According to r2SCAN, tetragonal Rh4ZrSc5 (space group P4/mmm) has an average Bader charge of Sc of 1.49 e, an average Bader charge of Zr of -0.67 e and an average Bader charge of Rh of -1.69 e.

According to r2SCAN, Ca4Pd2Al3 (space group C2/m) has an average Bader charge of Ca of 1.26 e, an average Bader charge of Pd of -2.54 e and an average Bader charge of Al of 0.01 e.

At the r2SCAN level, orthorhombic V2Ti3B6 (space group Cmmm) shows an average Bader charge of Ti of 1.46 e, an average Bader charge of V of 0.96 e and an average Bader charge of B of -1.05 e.

At the r2SCAN level, monoclinic PdNiTi (space group C2/m) shows an average Bader charge of Ti of 1.46 e, an average Bader charge of Ni of -0.63 e and an average Bader charge of Pd of -0.83 e.

According to r2SCAN, La2YS3 (space group P-3m1) has an average Bader charge of La of 1.53 e, an average Bader charge of Y of 1.80 e and an average Bader charge of S of -1.62 e.

At the r2SCAN level, monoclinic CrScLa2S6 (space group P21/c) shows an average Bader charge of La of 1.96 e, an average Bader charge of Sc of 1.85 e, an average Bader charge of Cr of 1.44 e and an average Bader charge of S of -1.20 e.

At the r2SCAN level, orthorhombic Ga3PdRu2 (space group Cmmm) shows an average Bader charge of Ru of -0.60 e, an average Bader charge of Pd of -0.55 e and an average Bader charge of Ga of 0.58 e.

According to r²SCAN+U, BaSr7Cu4Co4O24 (space group Cm) has an average Bader charge of Ba of 1.58 e, an average Bader charge of Sr of 1.64 e, an average Bader charge of Cu of 1.42 e, an average Bader charge of Co of 1.74 e and an average Bader charge of O of -1.07 e.

At the r²SCAN+rVV10 level, LaSbSe (space group Imm2) shows an average Bader charge of La of 1.74 e, an average Bader charge of Sb of -0.49 e and an average Bader charge of Se of -1.25 e.

According to r²SCAN+rVV10, orthorhombic BiBa4AsO (space group Cmcm) has an average Bader charge of Ba of 1.31 e, an average Bader charge of Bi of -1.85 e, an average Bader charge of As of -1.93 e and an average Bader charge of O of -1.48 e.

At the r²SCAN+rVV10 level, monoclinic C5H2Br2S3 (space group P21/c) shows an average Bader charge of C of -0.18 e, an average Bader charge of H of 0.09 e, an average Bader charge of S of 0.23 e and an average Bader charge of Br of 0.00 e.

According to r2SCAN, orthorhombic Cu3NaO2 (space group Ibam) has an average Bader charge of Na of 0.85 e, an average Bader charge of Cu of 0.52 e and an average Bader charge of O of -1.20 e.

At the r2SCAN level, Na5HfAs3 (space group P21/c) shows an average Bader charge of Na of 0.81 e, an average Bader charge of Hf of 1.67 e and an average Bader charge of As of -1.91 e.

According to r²SCAN+rVV10, monoclinic Cu2TlICl2 (space group P21/m) has an average Bader charge of Tl of 0.74 e, an average Bader charge of Cu of 0.46 e, an average Bader charge of I of -0.33 e and an average Bader charge of Cl of -0.67 e.

At the r²SCAN+rVV10 level, orthorhombic Hg2CsS2Cl (space group Pmmn) shows an average Bader charge of Cs of 0.84 e, an average Bader charge of Hg of 0.57 e, an average Bader charge of S of -0.58 e and an average Bader charge of Cl of -0.81 e.

At the r²SCAN+U level, trigonal PuBaRbBr6 (space group P-31c) shows an average Bader charge of Rb of 0.88 e, an average Bader charge of Ba of 1.59 e, an average Bader charge of Pu of 1.96 e and an average Bader charge of Br of -0.74 e.